[r2SCAN] TiAu4(101) surface (I4/m), top layer Au, then Ti: workfunction = 4.7 eV
[HSE06] InMoO4 (Cmmm): ε_∞ = 5.26, index of refraction (n) = 2.29, optical birefringence = 0.377, optical reflectivity at photon energies below E_g = 0.154, electronic polarizability = 10.1 Å³ per formula unit
[r2SCAN] YAu6Si2 (P4/mmm): bare Drude plasma energy = 5.27 eV, unscreened plasma energy (minimum over polarisation directions) = 5.15 eV, lowest plasmon excitation energy = 12.29 eV, −ε_1/ε_2 at 633 nm = 0.46, percentage of solar radiation absorbed by an opaque slab = 36 %, fraction of daylight transmitted by a 10-nm-thick film = 31 %
[r2SCAN+rVV10] CdxPb1−xSe (x = 0.861) (P63mc), random solid solution: mean first-shell distance R for Cd–Se pairs = 2.65 angstrom, mean first-shell distance R for Pb–Se pairs = 2.91 angstrom
[r2SCAN+SOC] Ti2GeO6 (Ibam), conduction electrons: maximum S²σ/τ at 300 K = 12 ×10¹⁰ W/(m K² s), maximum S²σ/τ at 600 K = 25 ×10¹⁰ W/(m K² s), maximum S²σ/τ at 900 K = 29 ×10¹⁰ W/(m K² s)
[r2SCAN] Ag2ZnSnCl6 (R3): ab-plane hole mass = 1.9 m_0, hole effective mass along [001] = 1.5 m_0
[r2SCAN] BaSiN2 (Cmce), at 300 kelvin: upper cut-off frequency enclosing 50% of the integrated spectral thermal conductivity κ(ω) for 100 nm grains = 115 1/cm, upper cut-off frequency enclosing 90% of the integrated spectral thermal conductivity κ(ω) for 100 nm grains = 480 1/cm
[r2SCAN+D4] TaW6(0001) surface (R-3m): specific surface energy = 4.1 J/m^2
[r2SCAN+rVV10] CeCuBr6 (C2/m): net magnetization = 0.0 μB/atom
[r2SCAN] Ca2GdO3 (P-3m1) (remark: not the ground state): S-wave velocity of the polycrystalline material = 3.831 km s⁻¹, Θ_D (elastic) = 524.7 K
[r2SCAN] NaClF2 (R-3m): ab-plane hole mass = 3.0 m_0, hole effective mass along [001] = 8.1 m_0
[r2SCAN] α-SnO, K–vacancy defect pair (K(Sn)–Va(O)): complex binding energy (energy cost of separating the pair) for (K(Sn)-Va(O))^{•} from K(Sn)′ + Va(O)^{••} = 0.75 eV
[HSEsol] ZnAl2O4 spinel: E_f = -2.9 eV atom⁻¹; vs experiment: formation enthalpy -493.6 kcal/mol (gahnite, 298 K)
[r2SCAN] MgGa3Al (Cmce): N(E_F) = 0.31 per eV per atom
[r2SCAN+rVV10] KBe2ScCl8 (R-3): m_e* in the ab plane = 5.5 m_0
[r2SCAN] Sc2Co2Si (C2/c): V_zz at the Sc nucleus = 3.17 ×10²¹ V/m², η_Q(Sc) = 0.92, Sc quadrupolar coupling magnitude = 16.9 MHz, position of the highest-frequency peak in the scandium NQR spectrum = 3.29 MHz, V_zz at the Co nucleus = 0.68 ×10²¹ V/m², η_Q(Co) = 0.40
[r2SCAN] VGe2/α-Ga2O3(0001) Schottky junction: interfacial energy γ = 0.97 J/m^2
[r2SCAN+SOC] Ag2GeF7 (C2/c): orbital magnetic moment of silver with spins along [1 0 −0.78] = 0.030 μ_B, m_orb(Ag) for M ∥ b = 0.094 μ_B
[HSE06] Cu2CdGeTe4 (I-42m), Mg replacing Cu (Mg(Cu)): (+/0) thermodynamic transition level above the valence band edge = 0.67 eV, donor ionization energy (+/0) = 0.02 eV
[r2SCAN+U shifted to the HSE06 gap] CaCoSnO4 (Imma): direct absorption onset at α = 1 μm⁻¹ = 4.23 eV, computed absorption edge offset above E_g = 1.08 eV, direct absorption onset at α = 10 μm⁻¹ = 5.14 eV, α_dir(589 nm) = 0.00 per μm, limiting efficiency of a 0.5-micrometre-thick solar cell based on the direct absorption spectrum = 0.3 %
[r2SCAN] humboldtine (FeC2O4·2H2O): E_f = -1.2 eV atom⁻¹
[TM] Ti6CuAl5 (Cmmm), neutral vacant Ti site (Va(Ti)) (next to 6 Al, 2 Cu and 4 Ti), 36-atom supercell, elemental reference states (remark: doubtful: it includes the strain energy of another functional's geometry): defect formation energy = 2.4 eV
[r2SCAN+U] BaYCoMnO5 (P4mm): volume = 13 Å3/atom
[r2SCAN] LaSF (P4/nmm): energy above the convex hull = 0.0 meV atom⁻¹, cohesive energy per atom = 6.05 eV atom⁻¹, ρ = 5.50 g/cm3; vs experiment: density 5.581 g/cm³ (tetragonal PbFCl type, X-ray density)